Y₂IrCu [P2₁/m] by r²SCAN -> yttrium 4d occupation number per atom 2.0, centroid of the occupied Y 4d PDOS (EF = 0) -2.34 eV, iridium 5d occupation number per atom 8.2, centroid of the occupied Ir 5d PDOS (EF = 0) -2.57 eV, copper 3d occupation number per atom 9.7, centroid of the occupied Cu 3d PDOS (EF = 0) -3.27 eV
LaPd₂Ga₂ [P4/nmm] by r²SCAN (remark: without LO-TO splitting) -> ω_max(Γ) 210 cm⁻¹
Tb₂Cr₂C₃ [C2/m] by r²SCAN -> mean atomic volume 13.6 Å³ per atom
SrPdBi2 [Cmcm] by r²SCAN+rVV10 -> optical dielectric constant (real part, 633 nm) -2.5, optical dielectric constant (imaginary part, 633 nm) 12
YFe₂Al [Pmma] by r²SCAN -> DOS at the Fermi level 0.49 per eV per atom
ZnTe(110) (F-43m)/AlSb(110) (F-43m) interface by r²SCAN+rVV10 -> work of interfacial separation 1.18 J/m2, minimum interfacial distance 2.60 Å, potential step due to the interface dipole -0.0709 eV
CoSi₂(111) (Fm-3m)/SnSe₂(0001) (P-3m1) interface by r²SCAN+rVV10 -> minimum interfacial distance 2.30 Å, potential step due to the interface dipole -0.21 eV
Y₂Rh₂Ag [P4/mbm] by r²SCAN -> ρ × λ (worst axis) 18.2 ×10⁻¹⁶ Ω m²
K2CeInCl8 [P2/m] by r²SCAN+U -> net magnetic moment μ 0.08 μB per atom
AgZn₂GaSe₄ [Pm], CB electrons by HSE06 + spin-orbit coupling -> maximum power factor per unit relaxation time (PF/τ) at 300 K 1.5 ×10¹⁰ W/(m K² s), maximum power factor per unit relaxation time (PF/τ) at 600 K 3.9 ×10¹⁰ W/(m K² s), maximum power factor per unit relaxation time (PF/τ) at 900 K 7.3 ×10¹⁰ W/(m K² s)
Ca2AgZnF8 [P-1] by r²SCAN -> NV (300 K) 8.6e+20 per cm³, energy separation to the next valence band of the same spin 0.50 eV, absolute energy difference between the majority- and minority-spin VBMs 0.24 eV
Li₁₄Mn₂S₉ [P-3] by r²SCAN -> first-neighbor distance r(Mn–S) 2.39 Å, first-neighbor distance r(Li–S) 2.41 Å
TlCdZrF₇ [Cmcm] by r²SCAN -> hole mass along the b-axis 2.6 m₀, hole effective mass along the a axis 8.3 m₀, c-axis hole effective mass 19 m₀
Zr3TiTe4 [Pmn21] by r²SCAN -> net magnetic moment μ 0.00 μB per atom
fluorite CdF₂ by GGA-PBEsol -> calculated bandgap energy 2.89 eV; vs lab value: band gap 8.0 eV (approximate)
MgZn3Se4 [P-43m], (110) surface, ending in MgZnSe2 over Zn2Se2, from the bulk band edges by HSE06 -> surface electron affinity 3.70 eV